Calculated properties

Interstitial cobalt (Co_i) diffusion in zinc-blende SZn (singly positive, unpaired electrons: 2) was studied in RPA+ on HSE06's orbitals (remark: this method missed its lab check), where its migration energy barrier for 3D percolation equals 0.69 eV.
Within HSE06, K migration by the interstitial mechanism in ZnSe (space group F-43m) (zinc-blende, charge +1) is found to have a migration energy (Em) for three-dimensional transport of 0.67 eV.
Within CCSD(T) embedded in RPA+, interstitial aluminum (Al_i) diffusion in hexagonal BN (singly positive) (remark: this method missed its lab check) is found to have a migration energy within the (0 0 1) plane of 0.14 eV.
As measured, Ti (phase not stated) has an activation energy of diffusion of 1.09 eV (for Si, dilute). Within r²SCAN, diffusion of titanium-site silicon via titanium vacancies in hcp Ti is found to have a migration barrier within the (0 0 1) plane of 1.15 eV, a maximum saddle-point energy of jumps in which the solute moves of 1.15 eV, a 3D migration energy Em (upper bound) of 1.54 eV, an activation energy for diffusion (Ea) of 3.41 eV, an energy required to form a vacancy of 2.34 eV and a vacancy–solute binding energy (positive values indicate attraction) of 0.08 eV.
Pd migration by the interstitial mechanism in GaAs (zinc-blende, charge 0) was studied in RPA+ on HSE06's orbitals, where its migration energy barrier for 3D percolation equals 0.07 eV.
Interstitial tungsten (W_i) diffusion in rutile GeO2 (net charge +6) was studied in HSE06 (remark: r2SCAN's barrier changed by -0.87 eV from the smaller supercell to the larger, so it may not be converged in the cell's size; In r2SCAN a form with the displaced host atom further from the guest, or the host further rearranged, lies up to 0.9 eV below the lowest compact form; this method missed its lab check), where its energy barrier to migration along [0 0 1] equals 1.82 eV.
Within r²SCAN, Au migration by the interstitial mechanism in In2O3 (space group Ia-3) (bixbyite, charge +3) is found to have a migration energy (Em) for three-dimensional transport of 1.44 eV.
Interstitial iron (Fe_i) diffusion in corundum Al2O3 (triply positive, unpaired electrons: 1) was studied in r²SCAN (remark: 1 of the search's elastic bands or relaxations gave no result, which could hide a lower path; If the spin changes on the way, to 3 unpaired electrons, the barrier in r2SCAN in the smaller cell could be as low as 3.35 eV; If the spin changes on the way, to 5 unpaired electrons, the barrier in r2SCAN could be as low as 2.87 eV; In HSE06 the form with 5 unpaired electrons is 0.38 eV lower, and its own barrier is 2.80 eV), where its migration energy (Em) parallel to [0 0 1] equals 3.75 eV and its 3D migration energy Em (upper bound) equals 3.83 eV.
Within HSE06, interstitial potassium (K_i) diffusion in α-quartz O2Si (singly positive) is found to have a migration energy (Em) parallel to [0 0 1] of 0.20 eV.
Within CCSD(T) embedded in RPA+, H migration by the interstitial mechanism in SiGe (ordered zinc-blende, charge +1) (remark: The region's orbitals weren't clearly set apart from the rest in both structures, so the two regions may not be alike; The program warned of embedding_orbital_count_uncertain) is found to have a migration energy barrier for 3D percolation of 0.61 eV.
Within RPA+ on r2SCAN's orbitals, F migration by the interstitial mechanism in TiO2 (anatase, charge -1) (remark: this method missed its lab check) is found to have a migration energy barrier for 3D percolation of 0.16 eV.
Interstitial cobalt (Co_i) diffusion in TeZn (singly positive, unpaired electrons: 2) was studied in r²SCAN (remark: The search reached its limit of time before it had tried every likely hop, so a lower path is likelier than usual), where its migration energy (Em) for three-dimensional transport equals 0.35 eV.
Within HSE06, Co migration by the interstitial mechanism in Si2N2O (space group Cmc21) (orthorhombic, charge +1, unpaired electrons: 2) is found to have a migration energy (Em) parallel to [0 0 1] of 0.27 eV.
Interstitial tin (Sn_i) diffusion in β-Ga2O3 (net charge +4) was studied in RPA+ on HSE06's orbitals (remark: r2SCAN's barrier changed by +0.36 eV from the smaller supercell to the larger, so it may not be converged in the cell's size; In r2SCAN a form with the displaced host atom further from the guest, or the host further rearranged, lies up to 0.5 eV below the lowest compact form; r2SCAN's value in the smaller cell, where this and the later corrections are taken, differs from the larger cell's by 0.36 eV; this method missed its lab check), where its energy barrier to migration along [0 0 1] equals 1.12 eV.
Interstitial lithium (Li_i) diffusion in 4H-CSi (singly positive) was studied in CCSD(T) embedded in RPA+ (remark: this method missed its lab check), where its migration energy within the (0 0 1) plane equals 2.03 eV.
Within r2SCAN on a learned potential's paths, interstitial sulfur (S_i) diffusion in SSbSc2 (space group Pnma, orthorhombic) (path: the easiest) is found to have a migration energy of 0.90 eV.
Within HSE06, interstitial sulfur (S_i) diffusion in β-N4Si3 (net charge 0) is found to have a migration energy (Em) parallel to [0 0 1] of 0.83 eV.
Within RPA+ on HSE06's orbitals, interstitial oxygen (O_i) diffusion in orthorhombic F3Y (doubly negative) (remark: this method missed its lab check) is found to have a migration energy within the (1 0 0) plane of 1.03 eV.